Q: What does r2SCAN give for CsSiSe3 [P-1]?
A: The formation energy from the elements is -0.87 eV per atom.

Task: estimate the TM result for RuSi2Al6 [P-62m] (on the lattice of RuGa2Al6) (remark: doubtful).
Answer: D(E) averaged from about 0.2 eV below to about 0.2 eV above EF 0.387 states/eV per atom